CuHg$_{2}$BS$_{4}$ [I$\bar{4}$] | HSE | unit cell volume 309.0 Å³ | number of formula units Z 2
MgSnAl$_{4}$O$_{8}$ [C2/m] | SevenNet-l3i5 (machine-learned potential) | unit cell volume 302.2 Å³ | number of formula units Z 2 | volume per atom 10.79 Å³
Bi4TeS2 [R-3m] | r²SCAN+rVV10 | unit cell volume (hexagonal axes, 21 atoms) 636.7 Å³
SnGeSi6 [Cm] | DFT-LDA | unit cell volume 343.8 Å³ | number of formula units Z 2